Computed values

Crystal & Symmetry & Functional & Result \\
\hline
silver gallium aluminum selenide (Ag$_{2}$GaAlSe$_{4}$) & I-4 & r²SCAN & rms displacement along one axis (Al, 0 K) 5.3 pm; rms displacement along one axis (Al, 300 K) 11.2 pm; rms displacement along one axis (Ga, 0 K) 4.5 pm; rms displacement along one axis (Ga, 300 K) 11.5 pm; rms displacement along one axis (Se, 0 K) 4.6 pm; rms displacement along one axis (Se, 300 K) 12.6 pm \\
pyroxene-type BiGaO$_{3}$ & - & r²SCAN & rms displacement along one axis (O, 0 K) 6.1 pm; rms displacement along one axis (O, 300 K) 10.7 pm; rms displacement along one axis (Ga, 0 K) 3.8 pm; rms displacement along one axis (Ga, 300 K) 7.8 pm; rms displacement along one axis (Bi, 0 K) 3.2 pm; rms displacement along one axis (Bi, 300 K) 8.5 pm \\
LiAlP2S6 & C2/c & r²SCAN & rms displacement along one axis (Li, 0 K) 10.4 pm; rms displacement along one axis (Li, 300 K) 16.9 pm; rms displacement along one axis (Al, 0 K) 5.5 pm; rms displacement along one axis (Al, 300 K) 10.7 pm; rms displacement along one axis (P, 0 K) 4.7 pm; rms displacement along one axis (P, 300 K) 9.8 pm \\